Simulation summary

VReFe₄ in F4̄3m, cubic, (001)-plane biaxial strain: -2% by PBEsol+DMFT -> electronic heat capacity coefficient γ 50.886 mJ/(mol K²)
CuNb₂S₅O in P1, triclinic, [010] axis strained uniaxially by +3% by PBEsol+DMFT -> electronic heat capacity coefficient γ 6.741 mJ/(mol K²)